Simulation summary

Y2Ir2Zn3 in C2/m | r²SCAN | ρ × λ (worst axis): 20.6 ×10⁻¹⁶ Ω m²
InHf3N2 in P63/mmc | r²SCAN | ρ × λ (worst axis): 25.0 ×10⁻¹⁶ Ω m²
YZrZn4 in Pmmm | r²SCAN | ρ × λ (worst axis): 17.7 ×10⁻¹⁶ Ω m²
Ca7Sn3N2 in Cmmm | r²SCAN | ρ × λ (worst axis): 684 ×10⁻¹⁶ Ω m²